First-principles data

We ran r2SCAN+rVV10 on monoclinic KPaI<sub>6</sub> in C2/m and found that its calculated smallest direct gap is 1.48 eV and its calculated E<sub>g</sub> (with SOC) is 1.31 eV.